Calculated properties

Ti4Co3Rh (R-3m) by r2SCAN+SOC → magneto-crystalline anisotropy energy density K_MCA 0.0078 MJ/m³, magnetic anisotropy ΔE 0.0018 meV per magnetic atom, μ₀M_spin 0.36 T
ZrPd2NiSi4 (#6) by OFR2 → density of states within about 0.2 eV of the Fermi energy 0.372 states/eV per atom
NaLi2TlF6 (#146) by r2SCAN shifted to the HSE06 gap → zero-frequency electronic refractive index 1.51, ε_inf 2.29, refractive index n (λ = 589 nm) 1.53, long-wavelength birefringence 0.022, refractive-index anisotropy at 589 nm 0.024, Abbe no. 45
enargite-type copper(I) tetrathiophosphate, Zn_Cu defect, site 2a at 0 0.15 0, in the growth that favours it most by r2SCAN with HSE06 band edges → energy of defect formation with the Fermi level at the gap centre 1.14 eV
RbMg4P2As (#123), +2.4% uniaxial strain along [100] by hybrid DFT (HSE06) → lowest zone-center optical phonon frequency (negative if imaginary) 21.03 cm⁻¹
Ca2Pt2Al3Sn (#8) by DFT (r2SCAN) → D(EF) with spin-orbit interaction 0.36 per eV per atom
WFePd14 (#123) by DFT (r2SCAN) → W 5d orbital occupancy per atom 4.6, DOS-weighted average of E − EF over occupied W 5d states -3.57 eV, Fe 3d orbital occupancy per atom 6.3, DOS-weighted average of E − EF over occupied Fe 3d states -4.08 eV, Pd 4d orbital occupancy per atom 9.3, DOS-weighted average of E − EF over occupied Pd 4d states -2.80 eV
BaCu3Ge2 (#191) by DFT (r2SCAN) → formation energy per atom -0.08 eV per atom